Calculated properties

Within AM05, Ni₃Cu₅ (#65) (remark: doubtful: it includes the strain energy of another functional's geometry) is found to have an energy of formation of 0.0 eV/atom. TmNiB₄ (#55) was studied in r²SCAN, where its plasma frequency equals 3.29 eV, its rms Fermi velocity equals 3.73 ×10⁵ m/s, its resistivity times mean free path equals 18.0 ×10⁻¹⁶ Ω m², its lowest plasma frequency equals 2.26 eV, its highest plasma frequency equals 4.26 eV and its resistivity times mean free path along best axis equals 11.2 ×10⁻¹⁶ Ω m². Within r²SCAN+rVV10, a neutral Co vacancy in RuCoGaSi (F-43m) (32-atom cell, from the pure elements) is found to have a defect formation energy of 0.7 eV. Within r²SCAN, LuPtGe (#62) is found to have a states at Fermi level with spin-orbit coupling of 0.34 per eV per atom. InTiPSe₅ (#12) was studied in r²SCAN+rVV10, where its electrons per atom (filled shells, Se 4p) equals 4.4 and its band centre from the valence band top (filled shells, Se 4p) equals -2.97 eV. Within r²SCAN+U, Ga₄VO₈ (#12) is found to have a nearest neighbours (Ga–O) of 1.82 Å and a nearest neighbours (V–O) of 1.87 Å. Within HISS, TaVIr₂O₈ (#71) ((001)-plane biaxial strain: -1%) is found to have a net moment of 0.0 μB/atom. In₂BiP (#122) was studied in r²SCAN+rVV10, where its energy of formation equals -0.2 eV/atom. FrRb₄Br₅ (#71) was studied in r²SCAN+rVV10, where its electron density of states mass equals 0.37 m_e, its effective density of conduction states at 300 K equals 5.7e+18 per cm³, its distance to the next conduction band equals 1.02 eV, its hole mass equals 1.3 m_e, its hole density of states mass equals 5.1 m_e and its effective density of valence states at 300 K equals 2.9e+20 per cm³. Within HSE06 + SOC, Rh₂MoO₆ (#136) is found to have a undoped Seebeck coefficient (600 K) of -246 μV/K and a undoped Seebeck coefficient (900 K) of -195 μV/K. Within GGA-PBEsol, magnesium-site zinc (site 4 of 5) in ordered Mg₃In₀.₇₅Ga₀.₂₅ (#123) (1 of 48 replaced) is found to have a substitution energy of 0.2 eV. YRuVO₆ (#2) was studied in r²SCAN, where its energy of formation equals -2.5 eV/atom.